Simulation summary

With r2SCAN, we obtain for cubic FeNi₂Ge in F4̄3m a volume of the conventional unit cell of 183.7 Å³, a number of formula units Z of 4 and a volume per atom of 11.48 Å³. With PBEsol, we obtain for monoclinic Mo₃WP₆Sb₂ in Cm a volume of the conventional unit cell of 383.9 Å³ and a number of atoms in the cell of 24. With PBEsol, we obtain for cubic SrGeCl₆ in Fm3̄m a volume of the conventional unit cell (Z = 4) of 1088 Å³. Calculations on rock-salt NaCl with LDA yield a volume of the conventional unit cell (8 atoms) of 166.0 Å³.